First-principles data

crystal & space group & method & result \\
\hline
AuS & C2/c, monoclinic & r2SCAN meta-GGA & imaginary part of the interband dielectric function at 0.5 eV 42; imaginary part of the interband dielectric function at 0.75 eV 14; imaginary part of the interband dielectric function at 1 eV 5.9; imaginary part of the interband dielectric function at 1.25 eV 3.6; imaginary part of the interband dielectric function at 1.5 eV 3.2; imaginary part of the interband dielectric function at 2 eV 4.7 \\
Ir2ScSi & Cmcm, orthorhombic & r2SCAN meta-GGA & imaginary part of the interband dielectric function at 0.5 eV 85; imaginary part of the interband dielectric function at 0.75 eV 52; imaginary part of the interband dielectric function at 1 eV 38; imaginary part of the interband dielectric function at 1.25 eV 26; imaginary part of the interband dielectric function at 1.5 eV 17; imaginary part of the interband dielectric function at 2 eV 16 \\
In2AgY & I4/mmm, tetragonal & r2SCAN meta-GGA & imaginary part of the interband dielectric function at 0.5 eV 54; imaginary part of the interband dielectric function at 0.75 eV 51; imaginary part of the interband dielectric function at 1 eV 52; imaginary part of the interband dielectric function at 1.25 eV 46; imaginary part of the interband dielectric function at 1.5 eV 31; imaginary part of the interband dielectric function at 2 eV 22 \\
Ca2Pt2In & Immm & r2SCAN meta-GGA & imaginary part of the interband dielectric function at 0.5 eV 64; imaginary part of the interband dielectric function at 0.75 eV 25; imaginary part of the interband dielectric function at 1 eV 16; imaginary part of the interband dielectric function at 1.25 eV 10; imaginary part of the interband dielectric function at 1.5 eV 7.8; imaginary part of the interband dielectric function at 2 eV 12 \\
Ca2Pt3ZnGa4 & P-4m2 & r2SCAN meta-GGA & imaginary part of the interband dielectric function at 3 eV 6.2; imaginary part of the interband dielectric function at 5 eV 6.8 \\
Pd2Ir3La & P6/mmm, hexagonal & r2SCAN meta-GGA & imaginary part of the interband dielectric function at 0.5 eV 82; imaginary part of the interband dielectric function at 0.75 eV 64; imaginary part of the interband dielectric function at 1 eV 44; imaginary part of the interband dielectric function at 1.25 eV 45; imaginary part of the interband dielectric function at 1.5 eV 41; imaginary part of the interband dielectric function at 2 eV 26 \\
Pt2VTi & P4/mmm, tetragonal & r2SCAN meta-GGA & imaginary part of the interband dielectric function at 3 eV 20; imaginary part of the interband dielectric function at 5 eV 11 \\
Al2Cu2Ca & I4/mmm, tetragonal & r2SCAN meta-GGA & imaginary part of the interband dielectric function at 0.5 eV 45; imaginary part of the interband dielectric function at 0.75 eV 50; imaginary part of the interband dielectric function at 1 eV 24; imaginary part of the interband dielectric function at 1.25 eV 18; imaginary part of the interband dielectric function at 1.5 eV 15; imaginary part of the interband dielectric function at 2 eV 11 \\
Cu5Pt2Pd & I4/mmm, tetragonal & r2SCAN meta-GGA & imaginary part of the interband dielectric function at 3 eV 9.3; imaginary part of the interband dielectric function at 5 eV 4.8 \\
FeSc2La & P4/mmm, tetragonal & r2SCAN meta-GGA & imaginary part of the interband dielectric function at 0.5 eV 40; imaginary part of the interband dielectric function at 0.75 eV 32; imaginary part of the interband dielectric function at 1 eV 31; imaginary part of the interband dielectric function at 1.25 eV 28; imaginary part of the interband dielectric function at 1.5 eV 27; imaginary part of the interband dielectric function at 2 eV 19 \\
LaIn2Al & P4/mmm & r2SCAN meta-GGA & imaginary part of the interband dielectric function at 3 eV 6.8; imaginary part of the interband dielectric function at 5 eV 9.6 \\
Ni3Zr2 & Cmce, orthorhombic & r2SCAN meta-GGA & imaginary part of the interband dielectric function at 3 eV 13; imaginary part of the interband dielectric function at 5 eV 8.1 \\